[HSE06 + spin-orbit coupling] orthorhombic RbCdZrF7 (Cmcm), p-type carriers (remark: The holes are so heavy that they may hop rather than move in bands, which the calculation assumes): S (300 K, doping 1e+18 cm⁻³) = 806 μV K⁻¹, S (300 K, doping 1e+19 cm⁻³) = 608 μV K⁻¹, S (300 K, doping 1e+20 cm⁻³) = 409 μV K⁻¹, S (300 K, doping 1e+21 cm⁻³) = 207 μV K⁻¹
[DFT (r2SCAN)] hexagonal Sc3Ru3SiAs2 (P-62m): Sc 3d partial density of states at the Fermi level per eV per Sc atom = 0.16, Ru 4d partial density of states at the Fermi level per eV per Ru atom = 0.48, Si 3p partial density of states at the Fermi level per eV per Si atom = 0.12, As 4s partial density of states at the Fermi level per eV per As atom = 0.005, As 4p partial density of states at the Fermi level per eV per As atom = 0.048
[r2SCAN+rVV10] In2TeS4 (I4/m): bulk-to-shear modulus ratio = 1.46, longitudinal wave velocity = 3.37 km/s, transverse speed of sound = 2.02 km/s, Debye-averaged speed of sound = 2.23 km/s, Debye temperature TD = 226 K, minimum lattice thermal conductivity κ_min = 0.48 W/m-K
[DFT (r2SCAN)] HfZrO4 (I41md): static relative permittivity = 30.3; vs measured: Hf0.5Zr0.5O2 (alloy, mixed orthorhombic/tetragonal): static permittivity = 61 (298 K, 10 nm ALD film, oxygen-deficient (0.1 s ozone dose), 1 kHz, zero bias, small-signal capacitance)
[r2SCAN+rVV10] Au(111)/TaRu(110): separation work = 3.44 J/m^2, shortest distance across the interface = 2.67 angstrom, work function difference (Au minus TaRu) = 0.465 eV
[DFT (r2SCAN)] rhombohedral Pb4SnS4Se (R-3m), -1% (0001) biaxial strain (remark: without LO-TO splitting): maximum zone-center phonon frequency (no LO-TO splitting) = 235 1/cm
[r2SCAN+rVV10] LiYbBi (P63mc): average volume per atom = 24.6 Å3/atom
[DFT (r2SCAN)] orthorhombic TiFe6Al6 (Immm): μ_0M_s = 0.80 T, electron spin polarisation at εF = -16 %
[r2SCAN+U] monoclinic FeTe3O7Br (P21/c): 3d-projected electron count per Fe site in the occupied bands = 5.7, occupied Fe 3d band center relative to the valence band maximum = -6.17 eV, 5s-projected electron count per Te site in the occupied bands = 1.4, occupied Te 5s band center relative to the valence band maximum = -8.62 eV, 5p-projected electron count per Te site in the occupied bands = 1.9, occupied Te 5p band center relative to the valence band maximum = -4.75 eV
[DFT (r2SCAN)] monoclinic Bi2Pd(SeO3)4 (P21/c): C11 = 59.6 GPa, C12 = 21.4 GPa, C13 = 32.7 GPa, C22 = 52.9 GPa, C23 = 37.1 GPa, C33 = 109 GPa
[DFT-PBEsol] monoclinic Zn4SSeTe2 (Cm), under uniaxial strain of +3% in the [010] direction, other dimensions fixed: minimum optical phonon frequency ω_min at the Γ point (imaginary modes negative) = 48.95 1/cm
[DFT (r2SCAN)] triclinic barium cadmium pyrophosphate (BaCdP2O7) (P-1), temp. 300 K: 50% quantile of the κL-weighted phonon frequency distribution for a 100 nm grain size = 56 1/cm, 90% quantile of the κL-weighted phonon frequency distribution for a 100 nm grain size = 450 1/cm
[r2SCAN+rVV10 shifted to the HSE06 gap] monoclinic C18H16O2 (P21/c): long-wavelength refractive index = 1.78, electronic contribution to the dielectric constant = 3.18, optical constant n at 589 nm = 1.83, double refraction at long wavelengths = 0.197, double refraction for 589 nm light = 0.217, Abbe's number = 25
[DFT (r2SCAN)] YZr2Al2 (P4/mbm): average QTAIM charge of Y = 1.23 e, average QTAIM charge of Zr = 0.70 e, average QTAIM charge of Al = -1.31 e
[DFT (r2SCAN)] tetragonal La2Ni3Zn5 (P-4m2): smallest nickel–nickel separation d_min = 2.45 angstrom, Ni–Zn nearest-neighbor distance = 2.45 angstrom, smallest zinc–zinc separation d_min = 2.57 angstrom, La–Ni nearest-neighbor distance = 3.01 angstrom
[r2SCAN+U] tetragonal Ra2Cu3O4Cl2 (I4/mmm): fully spin-polarised energy range at the top of the valence band = 0.96 eV, conduction band edge splitting ΔEc between spin channels = 0.02 eV
[hybrid DFT (HSE06)] tetragonal La2CoTi3O10 (I-4m2): electronic contribution to the dielectric constant = 4.85, index of refraction = 2.20, n_max − n_min = 0.042, R (below Eg) = 0.141, optical polarizability = 26.6 Å³ per formula unit
[hybrid DFT (HSE06)] Rb2K2OI2 (I4/mmm): computed direct gap Eg^dir = 2.44 eV, computed fundamental gap including spin–orbit effects = 2.43 eV, computed minimum direct band gap with spin-orbit coupling = 2.43 eV
[r2SCAN+rVV10] triclinic C20H28N8Na2NiO6 (P-1): 3d-projected electron count per Ni site in the occupied bands = 8.2, occupied Ni 3d band center relative to the valence band maximum = -1.57 eV, 2p-projected electron count per C site in the occupied bands = 2.6, occupied C 2p band center relative to the valence band maximum = -5.67 eV, 2p-projected electron count per O site in the occupied bands = 4.7, occupied O 2p band center relative to the valence band maximum = -4.33 eV
[DFT (r2SCAN)] tetragonal Mg2Au3In (P4/mmm) (remark: metallic, and in good metals electrons carry most of the heat): bulk-to-shear modulus ratio = 7.33, longitudinal wave velocity = 3.00 km/s, transverse speed of sound = 1.02 km/s, Debye-averaged speed of sound = 1.16 km/s, Debye temperature TD = 131 K, minimum lattice thermal conductivity κ_min = 0.40 W/m-K
[HSE06+D3(BJ)] triclinic CdZnI3Br (P1): average volume per atom = 36.1 Å3/atom
[DFT (r2SCAN)] cubic CmO2 (Fm-3m), -1.5% (111) biaxial strain: average volume per atom = 13.0 Å3/atom
[DFT-PBEsol] orthorhombic Mg2HgZnTe4 (Pmm2) (remark: doubtful): static relative permittivity = 11.7
[DFT (r2SCAN)] monoclinic LaPd2Sn2 (P21/m): ε2 at 3 eV excluding the intraband (Drude) term = 9.2, ε2 at 5 eV excluding the intraband (Drude) term = 7.6